First-principles data

| Crystal | Symmetry | System | Theory | Remark | Result |
|---|---|---|---|---|---|
| MoSn$_2$ | P6$_2$22 | - | DFT (r2SCAN) | - | bulk modulus 126 GPa |
| La$_2$Au$_3$Ga$_4$Ge | P$\bar{4}$m2 | - | DFT (r2SCAN) | - | states at Fermi level with spin-orbit coupling 0.37 per eV per atom |
| Sr$_3$BiP | Pm$\bar{3}$m | - | r2SCAN+rVV10 | - | field gradient Vzz (Sr) -17.9 ×10²¹ V/m²; field gradient's asymmetry (Sr) 0.00; quadrupole coupling size (Sr) 132 MHz; highest NQR line (Sr) 22.0 MHz; field gradient Vzz (Bi) 0.00 ×10²¹ V/m²; field gradient Vzz (P) 0.00 ×10²¹ V/m² |
| Sc$_4$Zn | I4/mmm | - | DFT (r2SCAN) | - | energy of formation -0.12 eV/atom |
| Mo$_2$Ru$_2$CN | Pm | - | PET-OMat-S (machine-learned potential) | - | lowest optical phonon at the zone centre (negative if imaginary) 144.3 cm⁻¹ |
| CaRh$_2$O$_4$ | Pnma | - | DFT (r2SCAN) | - | elastic constant (C11) 300 GPa; elastic constant (C12) 122 GPa; elastic constant (C13) 136 GPa; elastic constant (C22) 398 GPa; elastic constant (C23) 149 GPa; elastic constant (C33) 333 GPa |
| ScZrTi$_2$N$_4$ | P2/m | - | DFT (r2SCAN) | - | field gradient Vzz (Sc) -0.39 ×10²¹ V/m²; field gradient's asymmetry (Sc) 0.36; quadrupole coupling size (Sc) 2.06 MHz; highest NQR line (Sc) 0.435 MHz; field gradient Vzz (Zr) 0.80 ×10²¹ V/m²; field gradient's asymmetry (Zr) 0.68 |
| TaNb$_3$W$_2$Zn$_2$ | I4mm | - | DFT (PBEsol) | - | energy of formation -0.02 eV/atom |
| Rb2CoPu3O12 | R-3m | - | DFT (r2SCAN) | - | net moment 0.17 μB/atom |
| VFeRuIr | Pmmm | - | DFT (r2SCAN) | - | resistivity times mean free path along worst axis 14.1 ×10⁻¹⁶ Ω m² |
| ZnMnO$_3$ | C2/m | - | r2SCAN+U | - | mean spins with what they induce (Mn) 3 μB |
| ScTaNi2Al2 intermetallic | C2/m, monoclinic | - | DFT (r2SCAN) | the magnetic order is undecided | largest atomic moment 0.25 μB; magnetisation 0.00 T; size of the spin polarisation at Fermi level 0.00 %; lead of parallel spins over the best other order -2 meV per magnetic atom |
| Ca$_2$GaN | Cmcm | (130) slab | DFT (r2SCAN) | - | surface energy 0.74 J/m2 |
| La$_3$Si$_2$ | P4/mbm | - | DFT (r2SCAN) | - | log moment slope with log volume 1.02; hydrostatic bulk modulus 58.1 GPa |
| Sc$_4$RhPd$_2$ | R$\bar{3}$m | - | DFT (r2SCAN) | - | field gradient Vzz (Rh) 0.46 ×10²¹ V/m²; field gradient's asymmetry (Rh) 0.00; field gradient Vzz (Pd) -2.61 ×10²¹ V/m²; field gradient's asymmetry (Pd) 0.00; quadrupole coupling size (Pd) 41.6 MHz; highest NQR line (Pd) 12.5 MHz |
| C8H14N4O4 | P-1 | - | r2SCAN + spin-orbit coupling | - | valence spin splitting 0.00 meV; valence spin splitting coefficient α 0.00 eV Å; conduction spin splitting 0.00 meV; conduction spin splitting coefficient α 0.00 eV Å |
| MgZrN$_2$ | R$\bar{3}$m | Li at the Mg position, under the most favorable growth conditions for the defect | r2SCAN with HSE06 band edges | - | formation energy with Fermi level at valence band top (charge 0) 2.21 eV; formation energy with Fermi level at valence band top (charge -1) 2.22 eV |
| C11H12Cl2N2S2 | Fdd2 | - | r2SCAN+rVV10 | - | electron density of states mass 9.7 m_e; effective density of conduction states at 300 K 7.6e+20 per cm³; distance to the next conduction band 0.00 eV; hole mass 7.3 m_e; hole density of states mass 7.7 m_e; effective density of valence states at 300 K 5.3e+20 per cm³ |
| norsethite barium magnesium carbonate | R$\bar{3}$c | H in an interstitial position | r2SCAN with HSE06 band edges | further charges may be stable | transition level above valence band (+1/-1) 3.19 eV; transition level below conduction band (+1/-1) 3.09 eV |
| C3H5KN4O3S | P21/c | - | r2SCAN+rVV10 | - | energy of formation -0.49 eV/atom |
| fergusonite GdNbO$_4$(010) grown on orthorhombic InGaN$_2$(010) [wurtzite (10-10)] | - | - | r2SCAN+rVV10 with HSE06 band edges | 4f levels left out | valence offset (film less substrate) -2.33 eV; conduction offset (film less substrate) 1.26 eV |
| ordered Mg$_{0.25}$Zn$_{0.75}$O | I4/mmm | (100) slab, 4.3 Å thick film | DFT (PBEsol) | - | surface electron affinity 3.83 eV |
| monoclinic niobium ditelluride | - | - | r2SCAN+rVV10 | - | bulk modulus 41 GPa |
| Zr$_5$S$_2$ | C2/c | - | DFT (r2SCAN) | - | states at the Fermi level 0.56 per eV per atom |